| crystal | symmetry | theory | cell volume per atom [Å3/atom] |
|---|---|---|---|
| CaPdSn2 | Cmcm | DFT (r2SCAN) | 23.2 |
| Sr3Cu2Zn4 | P-6m2 | DFT (r2SCAN) | 24.2 |